Simulation summary

[SCAN0] RbLiMgSe2 (space group I-4m2): theoretical Eg = 4.61 eV
[r2SCAN+rVV10] Y8Te4SeS3 (space group R-3m): Im ε_inter at ħω = 3 eV = 4.4, Im ε_inter at ħω = 5 eV = 7.5
[r2SCAN] Ti2NbMo5 (space group I4/mmm): bulk modulus B = 215 GPa
[r2SCAN] TaNb2Ge6 (space group C222): partial DOS of Ta 5d states at EF per eV and Ta atom = 0.82, partial DOS of Nb 4d states at EF per eV and Nb atom = 0.96, partial DOS of Ge 4s states at EF per eV and Ge atom = 0.035, partial DOS of Ge 4p states at EF per eV and Ge atom = 0.16